First-principles data

At the r2SCAN+rVV10 level, melt-quenched amorphous Si0.588N0.412:H (15 at.% H, 2.273 g/cm3) (remark: a learned potential made the glass) shows an isotropic pressure of -3.3 GPa.